Simulation summary

At the r²SCAN level, Ba₄Hg₂AsP₃ in P1, triclinic (Cm ordered phase, 31% dissimilar pairs) shows an energy relative to the Cm ordering with 44% unlike pairs of 4.874 meV per atom.